First-principles data

LiTi4N4 (I4/m) | r2SCAN+rVV10 | density: 4.50 g/cc | energy above the convex hull of competing phases: 70 meV per atom | atomisation energy per atom: 6.23 eV/atom | Fermi-level density of states: 0.35 per eV per atom
LaCuTeS (P21/c, #14) | r2SCAN meta-GGA | density: 6.31 g/cc | energy above the convex hull of competing phases: -10 meV per atom | atomisation energy per atom: 4.76 eV/atom
Sr2La2O5 (Cmcm, #63) | r2SCAN meta-GGA | density: 5.62 g/cc | energy above the convex hull of competing phases: 57 meV per atom | atomisation energy per atom: 6.16 eV/atom
Ag3Mg2RuO6 (C2/m, #12) | r2SCAN meta-GGA (remark: elastically unstable) | density: 6.74 g/cc
Pd4Se (P-421c, #114) | r2SCAN meta-GGA | density: 10.60 g/cc | energy above the convex hull of competing phases: -8 meV per atom | atomisation energy per atom: 3.96 eV/atom | Fermi-level density of states: 0.45 per eV per atom; vs experimental value: density 10.74 g/cm³ (pycnometry)
In4CN2O (I-42m, #121) | r2SCAN meta-GGA | density: 6.683 g/cc | ⟨d_NN⟩: 2.169 Å | a-axis lattice constant: 5.002 Å | c lattice constant: 10.24 Å | mean bond length between the In site and its 4 nearest neighbours: 2.183 Å
ScInS2 (P-3m1, #164) | r2SCAN meta-GGA | density: 4.027 g/cc | ⟨d_NN⟩: 2.749 Å | a-axis lattice constant: 3.743 Å | c lattice constant: 7.610 Å | mean bond length between the S site and its 3 nearest neighbours: 2.598 Å
Mg4ZnIn5 (P4/mmm) | r2SCAN meta-GGA | density: 5.52 g/cc
CdO (P63/mmc, #194) | r2SCAN meta-GGA | density: 8.106 g/cc | ⟨d_NN⟩: 2.364 Å | a-axis lattice constant: 3.244 Å | c lattice constant: 5.774 Å | mean bond length between the Cd site and its 6 nearest neighbours: 2.364 Å; vs experimental value: CdO (Fm-3m): density 8.3 g/cm³
HoCdMnScO6 (P-1, #2) | r2SCAN+U | density: 7.00 g/cc | energy above the convex hull of competing phases: 30 meV per atom
Ca2AgSb (Fm-3m, #225) | r2SCAN+rVV10 | density: 4.93 g/cc | energy above the convex hull of competing phases: 105 meV per atom | atomisation energy per atom: 3.36 eV/atom | Fermi-level density of states: 0.04 per eV per atom
BaTi4Cu2 (P4/nmm, #129) | r2SCAN meta-GGA | density: 4.90 g/cc | energy above the convex hull of competing phases: 28 meV per atom | atomisation energy per atom: 4.15 eV/atom | Fermi-level density of states: 0.55 per eV per atom
LaAuOSe (P4bm) | r2SCAN meta-GGA | density: 8.88 g/cc
CaCrIrO6 (P-31c, #163) | r2SCAN meta-GGA | density: 5.71 g/cc
Mg3Ag2P2Te (P4/mmm, #123) | r2SCAN meta-GGA | density: 4.987 g/cc | ⟨d_NN⟩: 2.804 Å | a-axis lattice constant: 4.024 Å | c lattice constant: 9.831 Å | mean bond length between the Te site and its 6 nearest neighbours: 2.823 Å
LaMnSi (P4/nmm, #129) | r2SCAN meta-GGA | density: 5.54 g/cc | energy above the convex hull of competing phases: -43 meV per atom | atomisation energy per atom: 4.55 eV/atom
amorphous 44.8TiO2–21.2Al2O3–33.9HfO2 (mol%) | r2SCAN+rVV10 (remark: a learned potential made the glass) | density: 5.530 g/cc | Young's modulus E: 144.476 GPa | cation coordination number (mean): 5.545 | average nearest-neighbor bond length: 1.963 Å | ΔE_form: -3.397 eV/atom
amorphous 57.5Al2O3–42.5MgO (mol%) | r2SCAN+rVV10 (remark: a learned potential made the glass) | density: 3.004 g/cc | Young's modulus E: 139.304 GPa | cation coordination number (mean): 4.486 | average nearest-neighbor bond length: 1.857 Å | ΔE_form: -3.157 eV/atom
AgNi(CN)4 (Cmcm) | r2SCAN+rVV10 | density: 2.84 g/cc | energy above the convex hull of competing phases: 545 meV per atom | atomisation energy per atom: 5.28 eV/atom
AuAl (Pnma, #62), non-spin-polarized | r2SCAN meta-GGA | density: 10.77 g/cc | atomisation energy per atom: 3.91 eV/atom | Fermi-level density of states: 0.233 per eV per atom; vs experimental value: AuAl (monoclinic B31, P21/m): density 10.7 g/cm³
Sc8Ni2Rh (C2/m) | r2SCAN meta-GGA | density: 4.45 g/cc | energy above the convex hull of competing phases: -3 meV per atom | atomisation energy per atom: 4.65 eV/atom | Fermi-level density of states: 0.82 per eV per atom
Zn4BeS5 (I-4m2, #119) | r2SCAN meta-GGA | density: 3.87 g/cc | energy above the convex hull of competing phases: 22 meV per atom | atomisation energy per atom: 3.45 eV/atom
Ba3LaNb3O12 (P-1, #2) | r2SCAN meta-GGA | density: 6.27 g/cc | atomisation energy per atom: 6.61 eV/atom
SrIrO3 (P6322, #182) | r2SCAN meta-GGA | density: 7.60 g/cc | energy above the convex hull of competing phases: 50 meV per atom | atomisation energy per atom: 5.29 eV/atom | Fermi-level density of states: 0.24 per eV per atom
CsSmSe2 (R-3m) | r2SCAN+rVV10 | density: 5.52 g/cc | energy above the convex hull of competing phases: -95 meV per atom
Hf3ON3Cl (R-3m, #166) | r2SCAN meta-GGA | density: 9.36 g/cc | energy above the convex hull of competing phases: 106 meV per atom | atomisation energy per atom: 6.94 eV/atom
Bi3Po2Te2 (R-3m) | r2SCAN+D4 | density: 8.68 g/cc | energy above the convex hull of competing phases: 48 meV per atom | Fermi-level density of states: 0.49 per eV per atom
Hf2ReRh (P4/mmm, #123) | r2SCAN meta-GGA | density: 15.54 g/cc | atomisation energy per atom: 7.18 eV/atom | Fermi-level density of states: 0.293 per eV per atom
Y2Bi4O8Te (Cmmm) | r2SCAN+rVV10 | density: 7.59 g/cc | energy above the convex hull of competing phases: 7 meV per atom | atomisation energy per atom: 5.04 eV/atom | Fermi-level density of states: 0.07 per eV per atom
GeTaN3 (I-4m2) | r2SCAN meta-GGA | density: 8.65 g/cc | energy above the convex hull of competing phases: 198 meV per atom | atomisation energy per atom: 5.80 eV/atom | Fermi-level density of states: 0.30 per eV per atom
amorphous 85.2Ta2O5–14.8TiO2 (mol%) | r2SCAN+rVV10 (remark: a learned potential made the glass) | density: 7.173 g/cc | Young's modulus E: 87.771 GPa | cation coordination number (mean): 5.582 | average nearest-neighbor bond length: 1.956 Å | ΔE_form: -3.033 eV/atom
CsLa4Ni9ZnGe10 (Cc) | r2SCAN meta-GGA | density: 7.06 g/cc | energy above the convex hull of competing phases: 39 meV per atom | atomisation energy per atom: 4.52 eV/atom | Fermi-level density of states: 0.60 per eV per atom